DFT results

Within DFT-r2SCAN, ScZr3 intermetallic (Pm-3m, No. 221) is found to have a total spin moment per formula unit of 0.00 μB.

Within PBE+U, K3Mn2FeO6 (potassium manganese iron oxide) (P-1, No. 2) is found to have a net moment per formula unit of 0.00 μB.

Tb2NiRh2 intermetallic (Cmce, No. 64) was studied in DFT-r2SCAN (remark: 4f moments left out), where its magnetic moment equals 0.00 μB/formula unit.

Within PBE+U, KS2VO7 (P1, No. 1) (remark: another spin order may be lower) is found to have a magnetic moment per formula unit of 2.00 μB.

KEuPdO3 (potassium europium palladium oxide) (C2/m, No. 12) was studied in DFT-r2SCAN, where its magnetic moment equals 6.0 μB per formula unit.

Within r²SCAN+rVV10, 4H-NbSe2 (P-6m2, No. 187) is found to have a magnetic moment of 0.9 μB per formula unit.

Within r²SCAN+U, CuCoF6 (copper cobalt fluoride) (P-1, No. 2) is found to have a magnetic moment of 2.0 μB per formula unit.

Na3W2O7 (sodium tungsten oxide) (P2_1/c, No. 14) was studied in r²SCAN+rVV10, where its net moment per formula unit equals 0.00 μB.

Pt5PdCo6 (Immm) was studied in DFT-r2SCAN (remark: another spin order may be lower), where its total magnetic moment equals 14.61 μB per formula unit.

LiCrF6 (lithium chromium fluoride) (Pna2_1, No. 33) was studied in r²SCAN+U+rVV10 (remark: the magnetic order is undecided), where its magnetic moment equals 1.00 μB/formula unit.

Within r²SCAN+rVV10, NaInI4 (P2/c) is found to have a total magnetic moment per formula unit of 0.00 μB.

Within DFT-r2SCAN, LaNiGaGe2 (lanthanum nickel gallium germanide) (Imm2, No. 44) is found to have a total magnetic moment of 0.00 μB per formula unit.

Within r²SCAN+rVV10, Li2CoSnS4 (I-42m) (remark: another spin order may be lower) is found to have a net moment of 3.00 μB/formula unit.

TlScHfSe4 (Pnma) was studied in DFT-r2SCAN, where its magnetic moment per formula unit equals 0.00 μB.

Within r²SCAN+rVV10, MnTlAs (P4/nmm) is found to have a total magnetic moment per formula unit of 0.00 μB.

ThCl4 (I41/amd) was studied in DFT-PBE, where its net moment equals 0.00 μB per formula unit.

Within r²SCAN+U, Fe2VO5 (iron vanadium oxide) (Cc, No. 9) is found to have a magnetic moment of 0.00 μB per formula unit.

Within r²SCAN+rVV10, SnGe4Si11 (F-43m) is found to have a magnetic moment of 0.00 μB per formula unit.

H2S3 (Fdd2, No. 43) was studied in r²SCAN+D4, where its magnetic moment equals 0.00 μB per formula unit.

Within DFT-PBE, PdNi9Al2 intermetallic (P4/mmm, No. 123) is found to have a net moment of 2.45 μB/formula unit.

Within DFT-r2SCAN, InHf4S8 (R3m) is found to have a total magnetic moment per formula unit of 0.00 μB.

CrFeGe (chromium iron germanide) (P4/nmm, No. 129) was studied in DFT-r2SCAN, where its magnetic moment equals 0.00 μB/formula unit.

KYTe2 (potassium yttrium telluride) (R-3m, No. 166) was studied in DFT-HSE06, where its magnetic moment equals 0.00 μB per formula unit.

Within r²SCAN+rVV10, GaAl4Sb5 (gallium aluminum antimonide) (Imm2, No. 44) is found to have a total spin moment of 0.00 μB/formula unit.

Within r²SCAN+rVV10, pyrite-type PtBi2 is found to have a total spin moment per formula unit of 0.00 μB.

Within DFT-r2SCAN, HfTi2N2 (Immm) is found to have a total magnetic moment of 0.00 μB per formula unit.

KMnCl3 (potassium manganese chloride) (P4/mbm, No. 127) was studied in DFT-r2SCAN, where its total spin moment per formula unit equals 0.00 μB.

Within DFT-r2SCAN, AlTiTaO6 (aluminum titanium tantalum oxide) (Pnc2, No. 30) is found to have a magnetic moment per formula unit of 0.00 μB.

Ir3Pt2P2 (iridium platinum phosphide) (Cmcm, No. 63) was studied in r²SCAN+rVV10, where its net moment per formula unit equals 0.00 μB.

CaGaF5 (calcium gallium fluoride) (C2/c, No. 15) was studied in r²SCAN+rVV10, where its total spin moment equals 0.00 μB/formula unit.

Ba3Zr2S7 (barium zirconium sulfide) (C2/m, No. 12) was studied in r²SCAN+rVV10, where its magnetic moment equals 0.00 μB per formula unit.

Within DFT-r2SCAN, Hf2CoPd intermetallic (C2/m, No. 12) is found to have a total magnetic moment of 0.00 μB/formula unit.